Within DFT (PBE), TiZr2Pb3O9 (Amm2, orthorhombic) is found to have a volume of the conventional unit cell (30 atoms) of 428.8 Å³.
Within DFT (PBEsol), KH3N3C3O3Cl (R3m, rhombohedral) (remark: doubtful: it relaxed to a cell whose proportions differ from the given one's by over 8%) is found to have a cell volume V (hexagonal axes, Z = 3) of 694.6 Å³.
Within DFT (PBE), SrMg2Bi2 (P-3m1) is found to have a cell volume V of 163.4 Å³, a number of atoms in the cell of 5 and a volume per atom of 32.67 Å³.
Within r²SCAN+rVV10, GaYTl2Br6 (R3, rhombohedral) is found to have a unit cell volume (hexagonal axes) of 1035 Å³, a number of atoms in the cell of 30 and a volume per atom of 34.49 Å³.
Al4CuNi4Pt (Amm2, orthorhombic) was studied in PET-OMat-S (machine-learned potential), where its unit-cell volume equals 248.9 Å³ and its number of atoms in the cell equals 20.
KPtSb (P63/mmc) was studied in r²SCAN+rVV10, where its cell volume equals 176.9 Å³ and its number of atoms in the cell equals 6.
Within PBEsol+D3(BJ), LuOH (F-43m, cubic) is found to have a cell volume of 131.8 Å³, a number of atoms in the cell of 12 and a volume per atom of 10.98 Å³.
Within MACE-MPA-0 (machine-learned potential), In3NAs2 (P3m1, trigonal) is found to have a unit cell volume of 148.1 Å³ and a number of formula units Z of 1.
Within r2SCAN meta-GGA, Al2Cd3Te6 (R3, rhombohedral) is found to have a unit-cell volume (hexagonal axes, Z = 3) of 1139 Å³ and a volume per atom of 34.52 Å³.
HgMg4S5 (I-4, tetragonal) was studied in r2SCAN meta-GGA, where its unit-cell volume (20 atoms) equals 465.4 Å³.
Sm6IO12 (R-3, rhombohedral) was studied in r2SCAN meta-GGA, where its unit cell volume (hexagonal axes, 57 atoms) equals 845.3 Å³.
Within PET-OMAD-S (machine-learned potential), Hg3Zn3Se5Te (P3m1, trigonal) is found to have a unit cell volume (Z = 1) of 316.1 Å³.
Within DFT-LDA, B2 CuSc is found to have a unit-cell volume (2 atoms) of 31.70 Å³.
Within DFT-LDA, MnTiS8 (P422, tetragonal) is found to have a conventional cell volume (Z = 1) of 162.0 Å³.
Within vdW-DF-C09, Al2In2PAs3 (R3m, rhombohedral) is found to have a unit cell volume (hexagonal axes, 24 atoms) of 607.9 Å³.
Within WC, SnWO5 (I4mm) is found to have a unit cell volume of 265.1 Å³ and a number of formula units Z of 2.
Within r²SCANh, La11YIn8Ga12O48 (F222) is found to have a cell volume (Z = 4) of 4298 Å³.
Sn3Be8AuSi4As16 (I-4, tetragonal) was studied in r2SCAN meta-GGA, where its unit cell volume equals 1300 Å³ and its number of formula units Z equals 2.
Within r2SCAN meta-GGA, ZnFe3Mn2 (P4/mmm, tetragonal) is found to have a unit cell volume (6 atoms) of 77.10 Å³ and a volume per atom of 12.85 Å³.
Within DFT-LDA, FeTi2H2 (I4/mmm, tetragonal) is found to have a volume of the conventional unit cell (Z = 2) of 89.21 Å³ and a volume per atom of 8.921 Å³.
TiFeO4 (Cmmm, orthorhombic) was studied in r²SCAN+rVV10, where its volume of the conventional unit cell (Z = 2) equals 120.8 Å³.
Within PET-OMAD-S (machine-learned potential), AlIn2N2Sb (P3m1, trigonal) is found to have a unit cell volume of 109.4 Å³ and a number of formula units Z of 1.
VLi2F6 (C2/m, monoclinic) was studied in r2SCAN meta-GGA, where its cell volume (Z = 6) equals 580.0 Å³.
WMoSe4 (P-6m2, hexagonal) was studied in PBE+D3(BJ), where its unit-cell volume equals 118.8 Å³, its number of formula units Z equals 1 and its volume per atom equals 19.80 Å³.